Calculated properties

| compound | symmetry | functional | result |
|---|---|---|---|
| CoSbTe | Pmn2_1, No. 31 | r²SCAN | solar absorptance of a flat surface 49 %; plasmonic quality factor −ε_1/ε_2 at 555 nm 0.00; R(555 nm) 52 %; daylight transmittance at a film thickness of 10 nm 16 %; reflectance difference between polarizations at 555 nm 2 points |
| Li2PtSi | F-43m, No. 216 | r²SCAN | incompressibility 110 GPa |